Calculated properties

* Fe2GaGe2 (space group C2/m): DFT (r2SCAN) unit-cell volume (10 atoms) 148.9 Å³
* Co2Fe9Ni (space group P4/mmm): DFT (r2SCAN) unit-cell volume 138.2 Å³, number of atoms in the cell 12
* Al4GdO12Y3 (space group Pm): DFT (PBEsol) unit-cell volume (Z = 1) 203.6 Å³
* AsB2Sb (space group Pmm2): DFT (r2SCAN) unit-cell volume (Z = 3) 190.0 Å³
* NaCaCu2H6 (space group P4/mmm): DFT (r2SCAN) unit-cell volume (Z = 1) 88.30 Å³
* ordered In0.5Ga0.25Al0.25N (space group P-42m): DFT (PBEsol) unit-cell volume (8 atoms) 104.0 Å³
* A15 NiV3: DFT (r2SCAN) unit-cell volume (Z = 2) 99.96 Å³
* Al3LaPd2RhY2 (space group Amm2): PET-OMat-S (machine-learned potential) unit-cell volume (18 atoms) 370.3 Å³
* CoSc2 (space group I4/mcm): PBE+D3 unit-cell volume (12 atoms) 214.1 Å³
* BaO6SnSrTi (space group Pmmm): MACE-MPA-0 (machine-learned potential) unit-cell volume (10 atoms) 134.2 Å³
* AgPd6Pt (space group Fm-3m): DFT (PBEsol) unit-cell volume 473.6 Å³, number of formula units Z 4, volume per atom 14.80 Å³
* Co2Ga3Mn (space group P4/mmm): DFT (r2SCAN) unit-cell volume (6 atoms) 73.98 Å³
* AsHfSbTi (space group P63mc): DFT (r2SCAN) unit-cell volume 168.5 Å³, number of formula units Z 2, volume per atom 21.07 Å³
* Br6CuPuRb2 (space group C2/m): r²SCAN+rVV10 unit-cell volume 656.4 Å³, number of formula units Z 2
* ClGeILa2 (space group R3m): r²SCAN+D4 unit-cell volume (hexagonal axes, 15 atoms) 517.0 Å³
* ordered TaMo0.5W0.5SiC3 (space group Cm): DFT (PBEsol) unit-cell volume 293.3 Å³, number of atoms in the cell 24, volume per atom 12.22 Å³
* GeIr3Ni3Si5 (space group Pmm2): MACE-MPA-0 (machine-learned potential) unit-cell volume (12 atoms) 155.3 Å³
* BiInPb2 (space group P4/mmm): r²SCAN+rVV10 unit-cell volume 119.9 Å³, number of atoms in the cell 4
* Cu3P (tricopper phosphide) (space group Pm-3m): DFT (PBEsol) unit-cell volume (4 atoms) 80.47 Å³, volume per atom 20.12 Å³
* BeGa2Ti3 (space group P-3m1): DFT (PBEsol) unit-cell volume (Z = 1) 86.52 Å³
* NaCuF3 (space group P-1): DFT (r2SCAN) unit-cell volume 231.8 Å³, number of atoms in the cell 20
* GeSi (space group Pm): GFN1-xTB (tight binding) unit-cell volume 277.4 Å³, number of formula units Z 6, volume per atom 23.12 Å³
* Cu2Co2N (space group P4/mmm): DFT (PBEsol) unit-cell volume (Z = 1) 52.31 Å³
* Au8TiZr (space group P4/m): DFT (r2SCAN) unit-cell volume 175.0 Å³, number of formula units Z 1
* wurtzite beryllium selenide (space group P63mc): revTPSS unit-cell volume (Z = 2) 69.00 Å³, volume per atom 17.25 Å³
* ClLi5Te2 (space group Imm2): HSEsol unit-cell volume 358.7 Å³, number of formula units Z 2
* As3Mo4P2W (space group Cm): DFT (PBE) unit-cell volume 313.2 Å³, number of formula units Z 2, volume per atom 15.66 Å³
* güggenite (Cu2MgO3): DFT-LDA unit-cell volume 117.1 Å³, number of atoms in the cell 12
* Sn3Te4Zn (space group R-3m): DFT (PBEsol) unit-cell volume (hexagonal axes) 690.9 Å³, number of formula units Z 3
* BaPb2 (space group Pnma): DFT (r2SCAN) unit-cell volume (Z = 8) 931.6 Å³
* GeSi2 (space group P3m1): DFT (PBE) unit-cell volume (6 atoms) 128.6 Å³, volume per atom 21.43 Å³
* rocksalt titanium(IV) carbide (space group Fm-3m): MS-B86bl unit-cell volume (Z = 4) 81.72 Å³